First-principles data

formula; symmetry; theory; E above hull [meV atom⁻¹]; cohesive energy [eV per atom]; density of states at the Fermi level [per eV per atom]; γ_bare [mJ/(mol K²)]; crystal density [g/cm3]
CaNb2Ga4; I4/mmm; r²SCAN; 92; 4.16; 0.62; 10.22; 6.56